First-principles data

MgHgS2 in R3m, neutral Mg vacancy, Mg-rich by DFT-r2SCAN => change of net moment 0.0 μB